Calculated properties

With r²SCAN+rVV10, we obtain for Al1 Ca2 Ir1 in R3m a volume of 28.4 A^3/atom. With r2SCAN, we obtain for CuIn3Si2 in Cmcm a volume of 21.6 A^3/atom. With r²SCAN, from the Fermi surface, we obtain for NdOs2 in P63/mmc an average Drude plasma frequency of 3.86 eV. Calculations on Ni1 O4 Te1 in P2₁/c with r²SCAN+U, with faces that a learned potential relaxed and DFT didn't yield a 5 nm particle formation energy from slabs optimized with a machine learning potential rather than DFT of -1.091 eV/atom.